In2S2Te (I41md) | DFT-r2SCAN | theoretical band gap E_g 1.99 eV
La8GeBi3Te4 (R-3m) | r²SCAN+rVV10 | band center ε_5s − E_F of occupied Te states -12.01 eV | 5p orbital population per Te atom (occupied states) 4.4 | band center ε_5p − E_F of occupied Te states -3.77 eV
GaB₃As₄(211) slab (I4̄2m) | r²SCAN+rVV10 | surface energy γ 1.28 J/m²
Mg₂Hf₃Zr₂ (Cmmm) | DFT-r2SCAN | Hf–Hf nearest-neighbor distance 3.12 Å | Mg–Mg nearest-neighbor distance 3.12 Å | Zr–Zr nearest-neighbor distance 3.12 Å